Computed values

Y2PtNi (space group P4/mmm); rev-vdW-DF2; volume of the conventional unit cell: 79.97 Å³; number of formula units Z: 1; volume per atom: 19.99 Å³